Computed values

According to MACE-MPA-0 (machine-learned potential), Hf4NiZn in Cmmm has a Hill-averaged shear modulus G_H of 48.86 GPa, a VRH-averaged elastic modulus E of 127.9 GPa, a Poisson's ratio (Voigt–Reuss–Hill average) of 0.309, a polycrystalline longitudinal elastic wave velocity v_l of 3.799 km s⁻¹, a transverse wave speed c_T in a polycrystalline solid of 1.997 km s⁻¹ and a Debye temperature (elastic) of 249.5 K.
At the DFT (r2SCAN) level, a neutral Rh-site vacancy in EuRh2P2 in I4/mmm (Rh-rich regime) shows an E_f (unrelaxed) of 1.25 eV and a total magnetic moment change ΔM of 0.0 Bohr magnetons.
According to r2SCAN+rVV10, tetragonal silver aluminum sulfide (110) on a tetragonal magnesium germanium phosphide (110) substrate has an ideal work of separation of 1.58 J/m2, a closest atomic contact across the interface of 2.32 Å and an interfacial dipole shift of 0.28 eV.
According to r2SCAN+rVV10, Ba6Sn2OS in Fm-3m has an absorption cross section per particle volume (C_abs/V) for a small sphere immersed in water, 400 to 700 nm of 19 μm²/μm³ and an absorption cross section per particle volume (C_abs/V) for a small sphere immersed in water, 700 to 1350 nm of 5.7 μm²/μm³.
At the r2SCAN+rVV10 level, BiGaHf2O8 in P2 (partner: Ag(001)) shows a W_ad on Ag(001) (r²SCAN+rVV10) of 2.07 J/m2 and a W_ad/W_coh with Ag(001) (r²SCAN+rVV10) of 0.81.
At the r2SCAN+rVV10 level, Rb2NdErTe4 in P2/m shows a VB1–VB2 splitting of 0.00 eV.
According to hybrid DFT (HSE06), Al in place of Si at the interface of Pt2Si(001) on Si(001) (1.69×10¹⁴ per cm²) (remark: the contact is strongly strained; an idealized interface; the same calculation in r2SCAN failed its lab check) has an impurity energy at the interface relative to the Si interior of -1.48 eV, an energy to transfer the dopant from the Pt2Si interior to the interface of 0.01 eV and a partitioning energy (bulk Pt2Si minus bulk Si) of -1.49 eV.
According to r2SCAN + SOC, hole transport in sodium rhodium nitrite in R-3m has a S (900 K, doping 1e+18 cm⁻³) of 807 μV K⁻¹, a S (900 K, doping 1e+19 cm⁻³) of 608 μV K⁻¹, a S (900 K, doping 1e+20 cm⁻³) of 410 μV K⁻¹ and a S (900 K, doping 1e+21 cm⁻³) of 208 μV K⁻¹.
At the r2SCAN+rVV10 level, copper indium selenide in I-42m shows a single-axis rms displacement u_rms (Cu, 298 K) of 0.171 Å, a single-axis rms displacement u_rms (In, 298 K) of 0.141 Å and a single-axis rms displacement u_rms (Se, 298 K) of 0.140 Å.
According to DFT (r2SCAN), MgNiCuZn in F-43m has a ħω_p (intraband, unscreened) of 7.62 eV, a lowest-energy plasmon of 13.51 eV, a negative of the ratio of the real to the imaginary part of the permittivity at 633 nm of 0.58, a solar-weighted absorptance of an optically thick sample of 29 %, a visible light transmittance of a 10 nm film of 36 % and a mean ε2 over 800–2500 nm (interband only, no Drude term) of 9.8.
At the DFT (r2SCAN) level, CrPd9Sn2 in P4/mmm shows a N_3d(E_F) of Cr in states/(eV·Cr atom) of 2.09, a N_4d(E_F) of Pd in states/(eV·Pd atom) of 0.54, a N_5s(E_F) of Sn in states/(eV·Sn atom) of 0.070 and a N_5p(E_F) of Sn in states/(eV·Sn atom) of 0.30.
At the HSE06+D3 level, Bi3SbTe6 in R-3m shows a calculated E_gap of 0.46 eV.
According to r2SCAN+rVV10, C5H5Br2N in Pca2_1 has a mean Bader effective charge Q_B of C of 0.21 e, a mean Bader effective charge Q_B of H of 0.20 e, a mean Bader effective charge Q_B of N of -1.36 e and a mean Bader effective charge Q_B of Br of -0.34 e.
At the r2SCAN+rVV10 level, tetragonal TiAlN2(001) [rock salt (100)] on a tetragonal Zr3Si(100) substrate shows a work of separation W_sep of 2.82 J/m2, a minimum distance across the interface d_min of 2.20 Å and a work function difference (film minus the substrate) of -1.65 eV.
According to SevenNet-0 (machine-learned potential), ordered In0.5Al0.5Se in I-42d has a formation energy per atom of -0.63 eV atom⁻¹.
At the DFT (PBEsol) level, CsNaLi2Te2 in P4mm shows a lowest optical phonon frequency at Γ (imaginary shown as negative) of 51.89 cm^-1, an ε_∞ (isotropic average) of 4.707, an orientation-averaged phonon thermal conductivity at 300 K of 1.158 W/(m K), a κ_L (⊥ c, 300 K) of 1.463 W/(m K), a lattice contribution to the c-axis thermal conductivity at 300 K of 0.548 W/(m K) and a mean phonon thermal conductivity κ_ph at 300 K, excluding phonon-isotope scattering of 1.167 W/(m K).